silicon, vacancy-assisted diffusion of substitutional carbon on silicon sites, diamond-cubic, q = 0, unpaired electrons: 2 | DFT (r2SCAN) (remark: If the spin changes on the way, to 0 unpaired electrons, the barrier in r2SCAN could be as low as 2.46 eV; If the spin changes on the way, to 0 unpaired electrons, the barrier in HSE06 could be as low as 2.37 eV; this method missed its lab check) | 3D migration barrier: 2.60 eV
BN, Ag migration by the interstitial mechanism, zinc-blende, charge +1 | DFT (r2SCAN) (remark: this method missed its lab check) | 3D migration barrier: 1.63 eV
silica, lithium interstitial migration, α-quartz, q = +1 | hybrid DFT (HSE06) (remark: this method missed its lab check) | energy barrier to migration along [0 0 1]: 0.15 eV
gallium nitride, chlorine interstitial migration, wurtzite, q = -1 | DFT (r2SCAN) (remark: this method missed its lab check) | diffusion barrier in the (0 0 1) plane: 1.16 eV
silicon carbide, chlorine interstitial migration, 3C, q = +1 | RPA+ on r2SCAN's orbitals (remark: this method missed its lab check) | 3D migration barrier: 1.74 eV